First-principles data

Within r2SCAN meta-GGA, ScAg2Au in No. 59 is found to have an E_f of -0.4 eV/atom.
Sc3GaTe2 in No. 12 was studied in r2SCAN meta-GGA, where its E_f equals -1.1 eV/atom.
Within AM05, Ni2Si (dinickel silicide) in No. 59 is found to have an E_f of -0.6 eV/atom. In experiments on Ni2Si (Pnma), the formation enthalpy is -139 kJ/mol.
Within r2SCAN+rVV10, RaYAgTe3 in No. 63 is found to have an E_f of -1.5 eV/atom.
LiBaPuO5 in No. 15 was studied in r2SCAN meta-GGA, where its E_f equals -2.7 eV/atom.
Nb3V5O20 in No. 75 was studied in r2SCAN+U, where its E_f equals -2.6 eV/atom.
Cr3Rh2N in No. 213 was studied in r2SCAN meta-GGA, where its E_f equals -0.2 eV/atom.
Within r2SCAN+rVV10, C15H15Cl2N5OPd in P-1 is found to have an E_f of -0.1 eV/atom.
Within r2SCAN meta-GGA, MnNb4S8 in P63/mmc is found to have an E_f of -1.3 eV/atom.
HfAs2O7 (hafnium pyroarsenate) in No. 14 was studied in r2SCAN meta-GGA, where its E_f equals -2.1 eV/atom.
Within r2SCAN meta-GGA, Au4Ga3Sb3 in No. 156 is found to have an E_f of -0.1 eV/atom.
PbIn2O5 in No. 63 was studied in r2SCAN meta-GGA, where its E_f equals -1.5 eV/atom.
Li2Zr3N4 in No. 160 was studied in r2SCAN meta-GGA, where its E_f equals -1.6 eV/atom.
Within HSE06 hybrid DFT, ordered Ba0.5Ca0.5 in No. 166 (remark: doubtful: it includes the strain energy of another functional's geometry) is found to have an E_f of 0.1 eV/atom.
Co2PdNi6 in No. 12 was studied in DFT (PBEsol), where its E_f equals 0.0 eV/atom.
Within r2SCAN meta-GGA, TiTa2Si2 in No. 127 is found to have an E_f of -0.7 eV/atom.
Sr2CrWO6 double perovskite in No. 87 was studied in HSE06 hybrid DFT, where its E_f equals -2.6 eV/atom.
Within vdW-DF3-opt2, FeB-type YNi in Pnma is found to have an E_f of -0.5 eV/atom.
Pd2Au5Zn5 in No. 12 was studied in r2SCAN meta-GGA, where its E_f equals -0.3 eV/atom.
Within r2SCAN+rVV10, Sr2(O2)Br3 in C2/m is found to have an E_f of -2.0 eV/atom.
Ba6NiAu2 in No. 58 was studied in r2SCAN meta-GGA, where its E_f equals -0.4 eV/atom.
Within r2SCAN meta-GGA, YSc2Al in P4/mmm is found to have an E_f of -0.2 eV/atom.
Hf3ZrN3 in I-43m was studied in r2SCAN meta-GGA, where its E_f equals -1.6 eV/atom.
RbIrOsO6 in No. 74 was studied in r2SCAN meta-GGA, where its E_f equals -1.2 eV/atom.